Computed values

C9H6AuClN3PS3 (P-1)
functional: r2SCAN+D3(BJ)
cell volume: 665.2 Å³
number of formula units Z: 2

Cr2Mn2Ir3Pt (Pmm2)
functional: r²SCAN
cell volume: 111.0 Å³
number of atoms in the cell: 8

TiTaSi (I4/mmm)
functional: r²SCAN
cell volume: 198.4 Å³
number of formula units Z: 4

Cs2RuCl4Br2 (I4/mmm)
functional: AM05
cell volume: 570.3 Å³
number of formula units Z: 2

AgHg2AlTe4 (I-42m)
functional: r²SCAN
cell volume (16 atoms): 528.6 Å³
volume per atom: 33.04 Å³

MgP2TiS6 (C2)
functional: PBE+D3(BJ)
remark: not the ground state
cell volume (Z = 2): 390.7 Å³

HfTi2Ni2Pd2As4 (Pm)
functional: r²SCAN
cell volume (11 atoms): 177.9 Å³

TlSb3S5 (P21/c)
functional: r2SCAN+rVV10
cell volume: 928.1 Å³
number of formula units Z: 4

LiZnPtSn (F-43m)
functional: GGA-PBEsol
cell volume (16 atoms): 250.2 Å³

CrTi2VN4 (I-4m2)
functional: r²SCAN
cell volume (Z = 2): 147.8 Å³

Sr5Nb4O15 (P-3c1)
functional: GGA-PBE
cell volume: 654.7 Å³
number of atoms in the cell: 48

NiP2S6 (C2)
functional: r2SCAN+rVV10
cell volume: 360.0 Å³
number of formula units Z: 2
volume per atom: 20.00 Å³

In3PAsSb (P3m1)
functional: GGA-PBEsol
cell volume: 175.9 Å³
number of formula units Z: 1

SnZr2WS8 (P3m1)
functional: GFN1-xTB (tight binding)
remark: doubtful: it relaxed to a cell whose proportions differ from the given one's by over 8%
cell volume (12 atoms): 230.0 Å³
volume per atom: 19.17 Å³

Zr5GaGe3 (P63/mcm)
functional: r²SCAN
cell volume (Z = 2): 342.2 Å³
volume per atom: 19.01 Å³

RbLiSe (P-6m2)
functional: r²SCAN
cell volume (3 atoms): 84.61 Å³
volume per atom: 28.20 Å³